Computed values

1. Bi6VO12 (R-3): r2SCAN meta-GGA bulk modulus of elasticity 86 GPa
2. Ba3SrNb2O9 (P-3m1): r2SCAN meta-GGA bulk modulus of elasticity 93 GPa
3. MnSn2NbO8 (Cmmm): r²SCAN+U bulk modulus of elasticity 211 GPa